r2SCAN+SOC gives La$_{2}$Ru$_{4}$ZnGe$_{3}$ in P$\bar{4}$m2 a cell volume V (10 atoms) of 185.9 Å³ and a volume per atom of 18.59 Å³.
r²SCAN predicts that Y$_{3}$Cu$_{2}$Al in P4/mmm has a unit cell volume of 130.3 Å³ and a number of formula units Z of 1.
r2SCAN+rVV10 predicts that NbTe2 in R-3m has a unit cell volume (hexagonal axes) of 982.1 Å³ and a number of atoms in the cell of 36.
r2SCAN-L predicts that Sc$_{2}$Se$_{3}$ in C2/m has a unit-cell volume (20 atoms) of 480.6 Å³ and a volume per atom of 24.03 Å³.
r²SCAN gives GaB$_{3}$Sb$_{2}$As$_{2}$ in Cm a cell volume of 288.7 Å³, a number of formula units Z of 2 and a volume per atom of 18.04 Å³.
SCAN predicts that SiGe$_{9}$ in Imm2 has a unit cell volume of 452.0 Å³ and a number of atoms in the cell of 20.
Stillinger-Weber (force field) predicts that HgCdSTe in R3m has a conventional cell volume (hexagonal axes) of 347.9 Å³ and a number of formula units Z of 3.
r²SCAN predicts that CuGaS$_{2}$ in Pca2$_{1}$ has a cell volume V of 595.2 Å³ and a number of atoms in the cell of 32.